Crystal  Symmetry  Functional  Molar heat capacity Cp at 300 K using the PBEsol functional [J/(mol K)]
TbAgO2  R-3m  PBEsol, quasi-harmonic to first order, at constant pressure, with the electrons' part, if any  84.0
Zr₂CuSe₄  Fd3̄m  PBEsol, quasi-harmonic to first order, at constant pressure, with the electrons' part, if any  170.1
erbium monosulfide (ErS)  Fm3̄m  PBEsol, quasi-harmonic to first order, at constant pressure, with the electrons' part, if any  47.2
Ni₃Si₆As₂P₇  Imm2  PBEsol, quasi-harmonic to first order, at constant pressure, with the electrons' part, if any  380
Bi₅TiAc₃  P6₃/mcm  PBEsol, quasi-harmonic to first order, at constant pressure, with the electrons' part, if any  227.7
ordered Hg₀.₅Zn₀.₅Te  I4̄2d  PBEsol, quasi-harmonic to first order, at constant pressure, with the electrons' part, if any  48.8
NiTb₂AsP  P6₃/mmc  PBEsol, quasi-harmonic to first order, at constant pressure, with the electrons' part, if any  119.5
Cu₂HfSi₂  I4/mmm  PBEsol, quasi-harmonic to first order, at constant pressure, with the electrons' part, if any  113.5
AuPd₂ZnO₆  Cmmm  PBEsol, quasi-harmonic to first order, at constant pressure  197
Tl₃Dy  Pm3̄m  PBEsol, quasi-harmonic to first order, at constant pressure  104.0
Mg3Ir4Ge  Im-3m  PBEsol, quasi-harmonic to first order, at constant pressure, with the electrons' part, if any  186.4
Ga₄Nb₅  P6₃/mcm  PBEsol, quasi-harmonic to first order, at constant pressure, with the electrons' part, if any  215.1
LiSnSb  R3m  PBEsol, quasi-harmonic to first order, at constant pressure, with the electrons' part, if any  73.5
Zr5CuSb3  P63/mcm  PBEsol, quasi-harmonic to first order, at constant pressure, with the electrons' part, if any  220.5
Pd₃Ba₂Ge₅  Ibam  PBEsol, quasi-harmonic to first order, at constant pressure, with the electrons' part, if any  252
Bi₂Ba  P2₁/m  PBEsol, quasi-harmonic to first order, at constant pressure, with the electrons' part, if any  75.9
ZnCdAgHo  F4̄3m  PBEsol, quasi-harmonic to first order, at constant pressure, with the electrons' part, if any  101.6
thorium hexaboride (ThB6)  Pm3̄m  PBEsol, quasi-harmonic to first order, at constant pressure, with the electrons' part, if any  99.4
BePt₃Sc₃Si₂  P6̄2m  PBEsol, quasi-harmonic to first order, at constant pressure  206.1
InZn₄Ag₄Pd  P4mm  PBEsol, quasi-harmonic to first order, at constant pressure, with the electrons' part, if any  258
ordered Hf₀.₅Ti₀.₅Pt₃  P4/mmm  PBEsol, quasi-harmonic to first order, at constant pressure, with the electrons' part, if any  98.4
PtPd₂TbSi  P4mm  PBEsol, quasi-harmonic to first order, at constant pressure, with the electrons' part, if any  120.5
Th5SiBi3  P63/mcm  PBEsol, quasi-harmonic to first order, at constant pressure, with the electrons' part, if any  225.9
thorium dodecaboride (ThB12)  Fm3̄m  PBEsol, quasi-harmonic to first order, at constant pressure, with the electrons' part, if any  177